First-principles data

rhombohedral TaNi3Ag2O8 (R-3m) by PBE+U => cell volume (hexagonal axes, Z = 3) 512.4 Å³, volume per atom 12.20 Å³
cubic InTi (Pm-3m) by r2SCAN => cell volume (2 atoms) 38.56 Å³
rhombohedral MgPbIn2Cl6 (R-3) by PBEsol => cell volume (hexagonal axes) 839.5 Å³, number of atoms in the cell 30
tetragonal Sc3BiTe6 (P4/mmm) by r2SCAN+rVV10 => cell volume 293.6 Å³, number of formula units Z 1
monoclinic PbGe7O16 (P2) by HSE06 => cell volume (Z = 1) 389.8 Å³, volume per atom 16.24 Å³
trigonal MoWNb2C4 (P3m1) by PBEsol => cell volume 85.97 Å³, number of atoms in the cell 8, volume per atom 10.75 Å³
monoclinic Ge3SSeTe (Cm) by PBEsol => cell volume 268.1 Å³, number of formula units Z 2
Lu7Y8CoO16(O2)8 (Cm) by r2SCAN => cell volume (96 atoms) 1183 Å³
tetragonal Bi2SnMg (I-42d) by PBEsol => cell volume (Z = 4) 595.4 Å³, volume per atom 37.21 Å³
orthorhombic NiDyB4 (Imma) by PBE => cell volume (24 atoms) 247.0 Å³
tetragonal AlIn5P6 (P-4m2) by PET-OMAD-S (machine-learned potential) => cell volume (12 atoms) 293.8 Å³, volume per atom 24.49 Å³
In3B4As3Sb4 (R3m) by PET-OMAD-S (machine-learned potential) => cell volume (hexagonal axes, 42 atoms) 915.6 Å³, volume per atom 21.80 Å³
tetragonal Pd2Ti (I4/mmm) by MACE-MPA-0 (machine-learned potential) => cell volume (6 atoms) 93.91 Å³, volume per atom 15.65 Å³
Dion–Jacobson Ta2LaRbO7 by r2SCAN => cell volume 168.8 Å³, number of formula units Z 1
TlBaCuO2 (Pnma) by r2SCAN+U => cell volume (20 atoms) 413.2 Å³
scheelite-type ZrGeO4 by r2SCAN => cell volume (Z = 4) 251.5 Å³
Sc2CI2 (P-3m1) by r2SCAN+D3(BJ) => cell volume 115.6 Å³, number of formula units Z 1
Au3CuSn4 (C2/m) by PBE => cell volume 363.4 Å³, number of formula units Z 2
tetragonal Au4Ti (I4/m) by PET-OMAD-S (machine-learned potential) => cell volume (Z = 2) 164.6 Å³
AcCdPO (P4/nmm) by PBEsol => cell volume (8 atoms) 163.4 Å³, volume per atom 20.42 Å³
cubic Zn3BeSe4 (P-43m) by MS-B86bl => cell volume 172.8 Å³, number of atoms in the cell 8
tetragonal ZnBi2B2O7 (P-421m) by HSE06+D3 => cell volume 269.5 Å³, number of atoms in the cell 24
hexagonal NbCrN2 (P63/mmc) by r2SCAN => cell volume (Z = 2) 79.36 Å³
monoclinic Mn2Ta5 (C2/m) by r2SCAN => cell volume 222.3 Å³, number of formula units Z 2
orthorhombic MnUB4 (Cmmm) by r2SCAN => cell volume (24 atoms) 232.3 Å³, volume per atom 9.680 Å³
orthorhombic AuURbSe3 (Cmcm) by PBEsol => cell volume 656.2 Å³, number of formula units Z 4
monoclinic CdZn3Mg6O10 (Pm) by PBE => cell volume 203.5 Å³, number of atoms in the cell 20
octafluoronaphthalene (C10F8) by r2SCAN+D4 => cell volume (Z = 2) 432.2 Å³
tetragonal ScB5P (P4mm) by PBE => cell volume 84.09 Å³, number of formula units Z 1
Hf4RhCu (P4/mmm) by r2SCAN => cell volume (6 atoms) 111.8 Å³
ScCuGe (P63mc) by r2SCAN => cell volume 97.74 Å³, number of atoms in the cell 6
tetragonal Ga3PdLa (I4mm) by r2SCAN => cell volume 200.3 Å³, number of formula units Z 2